Computed values

At the r2SCAN+rVV10 level, triclinic K2Au2SnS4 (space group P-1, triclinic) shows a calculated min. direct gap (incl. SOC) of 2.15 eV.
According to DFT (r2SCAN), CsBiO3 (space group R-3) has a calculated min. direct gap (incl. SOC) of 1.75 eV.
According to r2SCAN+rVV10, monoclinic PbBr3 (space group C2/m, monoclinic) has a calculated min. direct gap (incl. SOC) of 1.97 eV.
According to r2SCAN+rVV10, monoclinic RbCaTaS4 (space group P2_1/m, monoclinic) has a calculated min. direct gap (incl. SOC) of 2.80 eV.